Calculated properties

- InSeCl (P2₁/c, no. 14): r2SCAN+rVV10 E_f -1.04 eV/atom
- Ga₅NAs₃Sb (R3m, no. 160): r²SCAN E_f -0.20 eV/atom
- Li₂BeSnS₄ (I4̄, no. 82): MACE-MPA-0 (machine-learned potential) E_f -0.96 eV/atom
- Ba₃SeO₆ (R3̄, no. 148): GGA-PBEsol E_f -2.18 eV/atom
- Fr₂CuAgSO₃ (Cm, no. 8): r²SCAN E_f -0.78 eV/atom
- HfSeTe (P21/m): optB88-vdW (remark: doubtful: it includes the strain energy of another functional's geometry) E_f -1.14 eV/atom
- K₂AgSn₃S₈ (R3m, no. 160): r2SCAN+rVV10 E_f -0.68 eV/atom
- SrPbTeO₆ (P3̄1c, no. 163): r²SCAN E_f -1.65 eV/atom
- Ta₃O₇F (Cmm2, no. 35): r²SCAN E_f -3.16 eV/atom
- PoTe₂ (P3̄m1, no. 164): HSE06+D3 E_f 0.00 eV/atom
- CsBi3Se5 (Pnma): r2SCAN+rVV10, corrected for spin-orbit coupling E_f -0.59 eV/atom
- BaFe₂O₄ (Cmc2₁, no. 36): r2SCAN+U E_f -2.17 eV/atom
- In₃TeSeS₂ (P1̄, no. 2), P1̄ chemical order, 80% hetero-pairs: r²SCAN E_f -0.59 eV/atom
- Na₆SnI₈ (Fm3̄m, no. 225): r2SCAN+rVV10 E_f -1.28 eV/atom
- C₃H₆Cl₉N₇OP₆ (P1̄, no. 2): r2SCAN+rVV10 E_f -0.59 eV/atom
- RbTl₂CrBr₆ (R3̄, no. 148): r2SCAN+U+rVV10 E_f -1.15 eV/atom
- Cs2TiSeS2 (Cmcm): r2SCAN+rVV10 E_f -1.63 eV/atom
- Li7NpS6 (R3): r²SCAN E_f -1.49 eV/atom
- La2PdCuGe2 (P-6m2): GGA-PBEsol E_f -0.80 eV/atom
- YTaRu₂ (Fm3̄m, no. 225): r²SCAN E_f -0.37 eV/atom
- Er₃CuAl₃Si₂ (P6̄2m, no. 189): r²SCAN E_f -0.70 eV/atom
- AgS₂Cl (C2/m, no. 12): r2SCAN+rVV10 E_f -0.30 eV/atom
- BaCePb (P4/nmm): r²SCAN E_f -0.65 eV/atom
- Zn₄CoO₅ (P3m1, no. 156): r2SCAN+U E_f -1.61 eV/atom